US₂O₉ (space group P-1) was studied in DFT-r2SCAN, where its single-crystal elastic constant C45 equals -5.4 GPa, its single-crystal elastic constant C46 equals 5.2 GPa and its single-crystal elastic constant C56 equals -4.1 GPa. Ag₅Ga (space group C2/m) was studied in DFT-r2SCAN, where its single-crystal elastic constant C46 equals 1.6 GPa. LaCuOSe (space group P4/nmm) was studied in DFT-r2SCAN, where its single-crystal elastic constant C11 equals 170 GPa, its single-crystal elastic constant C12 equals 46.4 GPa, its single-crystal elastic constant C13 equals 57.1 GPa, its single-crystal elastic constant C33 equals 100 GPa, its single-crystal elastic constant C44 equals 22.1 GPa and its single-crystal elastic constant C66 equals 43.2 GPa. Ni8GaAs2 (space group Immm) was studied in DFT-r2SCAN, where its single-crystal elastic constant C44 equals 94.9 GPa, its single-crystal elastic constant C55 equals 76.0 GPa and its single-crystal elastic constant C66 equals 97.1 GPa. Within r2SCAN+rVV10, C₂H₈Cl₃MnN (space group P2₁/c) is found to have a single-crystal elastic constant C11 of 18.1 GPa, a single-crystal elastic constant C12 of 13.6 GPa, a single-crystal elastic constant C13 of 15.6 GPa, a single-crystal elastic constant C22 of 26.3 GPa, a single-crystal elastic constant C23 of 13.4 GPa and a single-crystal elastic constant C33 of 46.5 GPa. Ba₃In₂ (space group C2/c) was studied in DFT-r2SCAN, where its single-crystal elastic constant C44 equals 9.4 GPa, its single-crystal elastic constant C55 equals 13.6 GPa, its single-crystal elastic constant C66 equals 11.4 GPa, its single-crystal elastic constant C15 equals -8.5 GPa, its single-crystal elastic constant C25 equals 7.4 GPa and its single-crystal elastic constant C35 equals 0.1 GPa. Within DFT-r2SCAN, Sr3Lu4O9 (space group R3) is found to have a single-crystal elastic constant C11 of 221 GPa, a single-crystal elastic constant C12 of 103 GPa, a single-crystal elastic constant C13 of 63.1 GPa, a single-crystal elastic constant C33 of 245 GPa, a single-crystal elastic constant C44 of 43.9 GPa and a single-crystal elastic constant C14 of 0.7 GPa. Within r2SCAN+rVV10, CuPtS₄ (space group C2/c) is found to have a single-crystal elastic constant C11 of 152 GPa, a single-crystal elastic constant C12 of 33.4 GPa, a single-crystal elastic constant C13 of 18.2 GPa, a single-crystal elastic constant C22 of 12.7 GPa, a single-crystal elastic constant C23 of 10.3 GPa and a single-crystal elastic constant C33 of 176 GPa.